| Formula | Symmetry | Case | Theory | Remark | S (900 K, doping 1e+18 cm⁻³) [uV/K] | S (900 K, doping 1e+19 cm⁻³) [uV/K] | S (900 K, doping 1e+20 cm⁻³) [uV/K] | S (900 K, doping 1e+21 cm⁻³) [uV/K] |
|---|---|---|---|---|---|---|---|---|
| rhombohedral Rb$_2$PbCr$_2$O$_8$ (rubidium lead chromium oxide) | R$\bar{3}$m, rhombohedral | electrons in the conduction band | HSE06 + spin-orbit coupling | - | -705 | -507 | -309 | -122 |
| double perovskite Ba$_2$ZnMoO$_6$ | - | holes in the valence band | r²SCAN + spin-orbit coupling | - | 856 | 658 | 459 | 262 |
| hexagonal TlMo$_3$Te$_3$ (thallium molybdenum telluride) | P6$_3$/m, hexagonal | holes in the valence band | r²SCAN + spin-orbit coupling | The undoped crystal's own electrons and holes change the coefficient by 10 μV/K or more up to 10²⁰ per cm³ at 300 K, up to 10²⁰ at 600 K and up to 10²⁰ at 900 K, and the second set's often at heavier doping and lower temperature too. Those values, of which some even have their sign reversed, hang on the overlap, and on giving electrons and holes the same relaxation time. r2SCAN can close a real gap. HSE06 gives these bands no gap | -2 | -2 | -2 | -24 |
| orthorhombic Ba$_2$LaSnS$_5$ (barium lanthanum tin sulfide) | Cmc2$_1$, orthorhombic | electrons in the conduction band | HSE06 + spin-orbit coupling | - | 4 | 4 | 4 | 3 |
| CaIr2P2 | P3221 | holes | HSE06 + spin-orbit coupling | - | -55 | 81 | 326 | 161 |
| Nb2FePtSn2 | I-42d | electrons | r²SCAN + spin-orbit coupling | The undoped crystal's own electrons and holes change the coefficient by 10 μV/K or more up to 10¹⁸ per cm³ at 600 K and up to 10¹⁹ at 900 K, and the second set's often at heavier doping and lower temperature too. Those values hang on the gap, and on giving electrons and holes the same relaxation time. HSE06 gives these bands a gap of 1.08 eV | -269 | -362 | -230 | -90 |
| tetragonal Zn$_2$OS | I$\bar{4}$2d, tetragonal | holes in the valence band | r²SCAN + spin-orbit coupling | - | 782 | 584 | 389 | 213 |
| rhombohedral ordered Mg$_{0.5}$Hg$_{0.5}$Se | R3m, rhombohedral | holes in the valence band | HSE06 + spin-orbit coupling | - | 632 | 452 | 264 | 113 |